Calculations on Mg2PtGe2 (space group C2/m, no. 12) with r2SCAN meta-GGA yield a cell volume of 363.8 Å³ and a number of formula units Z of 4.
Calculations on ilmenite-type ZnGeO3 (space group R-3) with PET-OMat-S+D3(BJ) (machine-learned potential) yield a cell volume (hexagonal axes, 30 atoms) of 303.7 Å³.
With DFT (PBEsol), we obtain for Sc3Au2Cu (space group P4/mmm, no. 123) a cell volume (Z = 1) of 108.8 Å³.
With r2SCAN+rVV10, we obtain for Na2CdOF2 (space group P4/nmm, no. 129) a cell volume of 148.1 Å³, a number of atoms in the cell of 12 and a volume per atom of 12.34 Å³.
Calculations on Y2Cu4Pb5 (space group I4/mmm) with PET-OMAD-S (machine-learned potential) yield a cell volume (22 atoms) of 484.9 Å³ and a volume per atom of 22.04 Å³.
With DFT (PBEsol), we obtain for SrMgPd2Zn (space group I-4m2, no. 119) a cell volume of 202.9 Å³ and a number of formula units Z of 2.
With r2SCAN+rVV10, we obtain for KIn2C4 (space group P6/mmm) a cell volume of 278.0 Å³, a number of atoms in the cell of 14 and a volume per atom of 19.86 Å³.
With r2SCAN meta-GGA, we obtain for Ca5CdO6 (space group P2/m, no. 10) a cell volume (Z = 1) of 165.0 Å³.